Calculated properties

HfSnO4 (Pmn21) by r²SCAN => cell volume (12 atoms) 122.9 Å³, volume per atom 10.24 Å³
Cr₅V₃Ti₄ (#38) by r²SCAN => cell volume 332.4 Å³, number of atoms in the cell 24, volume per atom 13.85 Å³